DFT results

[LDA] trigonal GeSb₂O₆ [P3̄1m, trigonal]: cell volume V (Z = 1) = 116.8 Å³
[PET-OMat-S (machine-learned potential)] monoclinic Ga₂In₂P₂AsSb [C2, monoclinic]: unit cell volume = 423.7 Å³, number of formula units Z = 2
[PET-MAD-S 1.6 (machine-learned potential)] tetragonal Zr-Pt-Cu compound ZrPt₆Cu [P4/mmm, tetragonal]: unit-cell volume (8 atoms) = 123.1 Å³
[SevenNet-0 (machine-learned potential)] cubic cadmium zinc selenide (Cd₃ZnSe₄) [P4̄3m, cubic]: unit-cell volume = 226.3 Å³, number of atoms in the cell = 8
[EAM (force field)] tetragonal Co-Al compound CoAl₃ [P4/mmm, tetragonal]: cell volume (Z = 1) = 60.78 Å³
[PBE+U] trigonal europium samarium tin germanide (Eu₃Sm₂Sn₂Ge₈) [P3̄m1, trigonal]: unit cell volume = 388.6 Å³, number of formula units Z = 1
[PET-MAD-S 1.6 (machine-learned potential)] tetragonal SeO₂Br₂ [P4/mmm, tetragonal]: volume of the conventional unit cell (5 atoms) = 108.7 Å³
[r²SCAN] tetragonal strontium technetium oxide (Sr₂TcO₄) [I4/mmm, tetragonal]: volume of the conventional unit cell (Z = 2) = 191.9 Å³